Computed values

formula & space group & functional & remark & result \\
\hline
Co2Zn2Ge & P-3m1 & TM & - & unit cell volume 65.69 Å³; number of formula units Z 1 \\
LiFeS$_{2}$ & R3m & r2SCAN meta-GGA & - & unit cell volume (hexagonal axes) 237.8 Å³; number of formula units Z 3 \\
GeSiO4 & P3121 & r2SCAN meta-GGA & - & unit cell volume 234.9 Å³; number of atoms in the cell 18; volume per atom 13.05 Å³ \\
V3Mn & Cmmm & DFT (PBE) & - & unit-cell volume 101.2 Å³; number of formula units Z 2 \\
SnSb$_{2}$Te$_{4}$ & C2/m & r²SCAN+rVV10 & - & volume of the conventional unit cell 458.7 Å³; number of formula units Z 2; volume per atom 32.77 Å³ \\
Ti$_{3}$Mo$_{2}$Pt & P4/mmm & r2SCAN meta-GGA & - & cell volume 93.90 Å³; number of formula units Z 1 \\
MgPb & P4/mmm & r2SCAN meta-GGA & - & volume of the conventional unit cell 51.24 Å³; number of atoms in the cell 2 \\
La3Ni2N3P2 & I4/mmm & PET-OMat-S (machine-learned potential) & - & volume of the unit cell 311.7 Å³; number of formula units Z 2; volume per atom 15.58 Å³ \\
NaPd$_{3}$Hg$_{4}$Tl & P6/mmm & r2SCAN meta-GGA & - & unit cell volume (Z = 1) 202.1 Å³ \\
MnP-type platinum silicide & - & r2SCAN meta-GGA & - & cell volume (Z = 4) 120.7 Å³ \\
SrZrCu$_{4}$Al$_{2}$ & P$\bar{6}$m2 & r2SCAN meta-GGA & - & volume of the conventional unit cell (Z = 1) 142.9 Å³ \\
Cu$_{6}$S$_{4}$SeTe & P3m1 & MACE-MPA-0 (machine-learned potential) & - & unit cell volume (12 atoms) 235.4 Å³; volume per atom 19.62 Å³ \\
zirconium carbosulfide (Zr$_{2}$CS) & R3m & PET-OMat-S (machine-learned potential) & - & volume of the conventional unit cell (hexagonal axes) 185.7 Å³; number of atoms in the cell 12 \\
neodymium oxybromide (NdOBr) & P4/nmm & rev-vdW-DF2 & - & unit cell volume (6 atoms) 120.1 Å³ \\
KLiTlSb & R3m & CAM-B3LYP & - & volume of the unit cell (hexagonal axes, Z = 3) 395.9 Å³; volume per atom 32.99 Å³ \\
rock-salt CrN & Fm-3m & r2SCAN meta-GGA & - & volume of the conventional unit cell (Z = 4) 73.24 Å³; volume per atom 9.155 Å³ \\
ScAg$_{2}$In$_{4}$ & I4/mmm & r2SCAN meta-GGA & - & volume of the unit cell (Z = 2) 308.6 Å³; volume per atom 22.04 Å³ \\
ScTiNi & Pnma & SevenNet-l3i5 (machine-learned potential) & doubtful: it relaxed to a cell whose proportions differ from the given one's by over 8% & unit cell volume (12 atoms) 205.9 Å³ \\
tin dioxide (SnO$_{2}$) & P4$_{2}$/nmc & MS-PBEl & - & unit cell volume 69.93 Å³; number of formula units Z 2 \\
Y3Cu3PdGa4 & Imm2 & DFT (PBEsol) & - & unit cell volume (Z = 2) 390.4 Å³ \\
gallium selenide (GaSe) & Fm$\bar{3}$m & DFT-LDA & - & volume of the unit cell 156.9 Å³; number of formula units Z 4 \\
La$_{2}$NiZnC & P4/mmm & DFT (PBEsol) & - & volume of the conventional unit cell 101.9 Å³; number of formula units Z 1 \\
Ba$_{2}$SrFe$_{2}$PbO$_{9}$ & P$\bar{3}$m1 & r2SCAN meta-GGA & - & unit cell volume 195.6 Å³; number of atoms in the cell 15 \\
Li$_{7}$O$_{2}$Cl$_{3}$ & I4/mmm & vdW-DF3-opt1 & - & cell volume V (Z = 2) 295.9 Å³; volume per atom 12.33 Å³ \\